Calculated properties

orthorhombic O3 Ti2 [Immm]
functional: r2SCAN+U
V_zz(Ti): 4.42 ×10²¹ V/m²
(V_xx − V_yy)/V_zz at the Ti site: 0.26
magnitude of C_Q(Ti): 26.4 MHz
highest zero-field quadrupole resonance frequency of the Ti nuclei: 5.62 MHz